Simulation summary

| Formula | Space group | Functional | ρ [g/cm3] | DOS(EF) [per eV per atom] |
|---|---|---|---|---|
| Mn3Be | Pm-3n | revTPSS | 7.47 | 0.76 |